{"compound": "CrCu3", "space_group": "Pm-3m", "method": "r2SCAN", "remark": "not the ground state", "lowest Γ-point phonon frequency excluding acoustic modes (imaginary reported as negative) [cm⁻¹]": 162.7}